{"formula": "Mn2AuGe2", "sg": "Pmma", "xc": "r2SCAN meta-GGA", "volumetric mass density [g/cm³]": 9.19}
{"formula": "AgInTe2", "sg": "Pna21", "xc": "r²SCAN+SOC", "remark": "The undoped crystal's own electrons and holes change the coefficient by 10 μV/K or more up to 10¹⁸ per cm³ at 600 K and up to 10¹⁹ at 900 K, and the second set's often at heavier doping and lower temperature too. Those values, of which some even have their sign reversed, hang on the gap, and on giving electrons and holes the same relaxation time. r2SCAN usually makes a gap too narrow. HSE06 gives these bands a gap of 0.85 eV", "Seebeck tensor component S_aa at 300 K without doping [μV/K]": -513, "Seebeck tensor component S_aa at 600 K without doping [μV/K]": -292, "Seebeck tensor component S_aa at 900 K without doping [μV/K]": -197, "undoped thermopower at 300 K with ∇T along b [μV/K]": -649, "undoped thermopower at 600 K with ∇T along b [μV/K]": -328, "undoped thermopower at 900 K with ∇T along b [μV/K]": -221}
{"formula": "Fe3Mn2Pt4Au3", "sg": "P2/m", "case": "on the lattice of Fe3Mn2Pt4Ni3", "xc": "GGA-PBEsol", "net magnetic moment μ [μB/atom]": 0.83}
{"formula": "FeMoSbO6", "sg": "P42nm", "xc": "r²SCAN+U", "shear elastic modulus [GPa]": 94.7, "modulus of elasticity [GPa]": 246, "Poisson's ratio": 0.30, "volumetric mass density [g/cm³]": 6.03, "bulk modulus of elasticity [GPa]": 202, "universal anisotropic index": 0.90}
{"formula": "BaPdAuSn2", "sg": "P4/nmm", "xc": "r2SCAN meta-GGA", "magnitude of C_Q(Pd) [MHz]": 87.9, "highest nuclear quadrupole resonance frequency of palladium [MHz]": 26.4}
{"formula": "orthorhombic Y-Ru-Al compound YRuAl4", "sg": "Pmma", "xc": "r2SCAN meta-GGA", "plasma frequency [eV]": 3.79, "√⟨v_F²⟩ [×10⁵ m/s]": 5.72, "ρ·λ [×10⁻¹⁶ Ω m²]": 20.3, "lowest plasma frequency ω_p [eV]": 3.20, "ω_p,max [eV]": 4.35, "product of resistivity and electron mean free path along the most favourable axis [×10⁻¹⁶ Ω m²]": 15.5}
{"formula": "YRh2PtB", "sg": "P4/mmm", "xc": "r2SCAN meta-GGA", "average Y Bader charge [e]": 1.81, "average Rh Bader charge [e]": -0.50, "average Pt Bader charge [e]": -0.86, "average B Bader charge [e]": 0.06}
{"formula": "tetragonal La-Pd-Zn compound La3PdZn2", "sg": "P4/mmm", "xc": "r2SCAN meta-GGA", "interband ε_2 at 3 eV": 8.7, "interband ε_2 at 5 eV": 9.0}
{"formula": "triclinic C30H24CdN4O8", "sg": "P-1", "xc": "r²SCAN+rVV10", "C 2p orbital occupancy per atom": 2.7, "normalized first moment of the occupied C 2p projected density of states about the VBM [eV]": -5.00, "O 2p orbital occupancy per atom": 4.8, "normalized first moment of the occupied O 2p projected density of states about the VBM [eV]": -3.26}
{"formula": "rhombohedral Ca-Fe-Ni compound Ca2Fe2Ni15", "sg": "R-3m", "case": "(11-23) face", "xc": "r2SCAN meta-GGA", "surface energy per unit area [J m⁻²]": 1.88}
{"formula": "Pm-3m Sc3InN(100) on I4/mcm Ba3SiO5(001)", "xc": "r²SCAN+rVV10 with HSE06 band edges", "remark": "this method failed a lab check: a barrier's change between two metals on one substrate", "φ_Bn [eV]": 2.08, "φ_Bp [eV]": 2.86}
{"formula": "tungstenite (WS2)", "sg": "P6_3/mmc", "case": "hydrogen-rhenium pair (H_i–Re_W)", "xc": "HSE06 hybrid DFT", "(2+/0) transition level below the conduction band [eV]": 1.27}
{"formula": "tetragonal Hf-Fe-Co compound Hf2FeCo", "sg": "P4/mmm", "xc": "r2SCAN meta-GGA", "plasma frequency [eV]": 4.90, "√⟨v_F²⟩ [×10⁵ m/s]": 5.86, "ρ·λ [×10⁻¹⁶ Ω m²]": 12.2, "lowest plasma frequency ω_p [eV]": 4.87, "ω_p,max [eV]": 4.95, "product of resistivity and electron mean free path along the most favourable axis [×10⁻¹⁶ Ω m²]": 11.7}
{"formula": "trigonal ordered Hg0.5Zn0.5Se0.25Te0.75", "sg": "P3m1", "xc": "HSEsol", "remark": "doubtful: the gap is so narrow that the bands may be inverted", "average electron effective mass [mₑ]": 0.04}
{"formula": "monoclinic silver nickel palladium oxide (Ag3NiPd3O8)", "sg": "C2/m", "xc": "r²SCAN+U", "d ln μ/d ln V of the magnetic moment μ": -0.44, "bulk modulus of elasticity [GPa]": 89.4}
{"formula": "tetragonal sodium barium silver oxide (NaBa2AgO4)", "sg": "P4/mmm", "xc": "HSE06 hybrid DFT", "calculated E_g (direct) [eV]": 2.38, "calculated fundamental gap including spin–orbit effects [eV]": 2.37}